Calculated properties

| compound | space group | functional | result |
|---|---|---|---|
| Pb3In4O12 | R3 | r²SCAN | unit cell volume (hexagonal axes, 57 atoms) 739.3 Å³ |
| hexagonal NiCo | P-6m2 | r²SCAN | unit cell volume 21.18 Å³; number of formula units Z 1 |
| rhombohedral AlFe<sub>4</sub>CuS<sub>8</sub> | R3m | r²SCAN | unit cell volume (hexagonal axes, Z = 3) 735.4 Å³ |
| Zr3TiTa4Si4 | I4mm | PET-OMat-S (machine-learned potential) | unit cell volume 430.5 Å³; number of atoms in the cell 24 |
| tetragonal Co<sub>5</sub>Ta<sub>3</sub>B<sub>2</sub> | P4/mbm | GGA-PBE | unit cell volume (20 atoms) 229.4 Å³; volume per atom 11.47 Å³ |
| trigonal AlIn<sub>5</sub>N<sub>4</sub>Sb<sub>2</sub> | P3m1 | PET-OMAD-S (machine-learned potential) | unit cell volume 228.5 Å³; number of formula units Z 1 |
| monoclinic YSrO<sub>2</sub> | P2<sub>1</sub>/m | r²SCAN | unit cell volume 1486 Å³; number of atoms in the cell 80; volume per atom 18.57 Å³ |
| trigonal Fe<sub>8</sub>TaHf<sub>3</sub> | P3m1 | GGA-PBE | unit cell volume (12 atoms) 166.6 Å³; volume per atom 13.88 Å³ |
| Ca2BN2Cl | Pnma | r²SCAN | unit cell volume 406.8 Å³; number of atoms in the cell 24 |
| tetragonal SnGeP<sub>2</sub> | I-42d | GGA-PBE | unit cell volume 382.3 Å³; number of formula units Z 4 |
| cubic Ta<sub>3</sub>TiN<sub>4</sub> | Pm-3m | r²SCAN | unit cell volume (8 atoms) 82.96 Å³; volume per atom 10.37 Å³ |
| monoclinic CdLi<sub>2</sub>SiTeSe<sub>3</sub> | Cm | GGA-PBEsol | unit cell volume (16 atoms) 396.8 Å³ |
| tetragonal BiTb<sub>2</sub>O<sub>2</sub> | I4/mmm | GGA-PBEsol | unit cell volume 195.9 Å³; number of formula units Z 2; volume per atom 19.59 Å³ |
| Mn(CN)2 | C2/m | r2SCAN+rVV10 | unit cell volume (Z = 4) 286.4 Å³ |
| cubic ZnPdRhMg | F-43m | rSCAN | unit cell volume 227.1 Å³; number of formula units Z 4 |
| orthorhombic Al<sub>2</sub>AuPdCa | Fmm2 | PET-MAD-S 1.6 (machine-learned potential) | unit cell volume 393.0 Å³; number of atoms in the cell 20 |
| tetragonal SnCu<sub>2</sub>BeTe<sub>4</sub> | I-42m | GGA-PBEsol | unit cell volume 421.3 Å³; number of atoms in the cell 16; volume per atom 26.33 Å³ |
| CsCl-type AlRh | - | LDA | unit cell volume 25.76 Å³; number of atoms in the cell 2 |
| monoclinic TiZr<sub>3</sub>P<sub>2</sub>S<sub>4</sub> | Pm | r2SCAN+D3(BJ) | unit cell volume 200.3 Å³; number of atoms in the cell 10 |
| cubic Pt<sub>6</sub>GdLiO<sub>8</sub> | Pm-3 | PBE+U | unit cell volume 199.2 Å³; number of atoms in the cell 16 |
| orthorhombic TiO<sub>2</sub> | Pnma | GGA-PBE | unit cell volume 204.7 Å³; number of atoms in the cell 12 |
| Mg4VO5 | R-3m | r²SCAN | unit cell volume (hexagonal axes, 30 atoms) 283.2 Å³ |
| orthorhombic Bi<sub>2</sub>SrRa<sub>2</sub> | Cmc2<sub>1</sub> | r2SCAN+rVV10 | unit cell volume (Z = 4) 966.2 Å³ |
| geikielite (MgTiO3) | R-3 | r²SCAN | unit cell volume (hexagonal axes, 30 atoms) 306.7 Å³ |